monoclinic ordered KAuSe0.25S0.75 [No. 6] / DFT-r2SCAN (remark: doubtful: two programs disagree under PBEsol) / average distance from S to its 2 nearest neighbors: 2.329 Å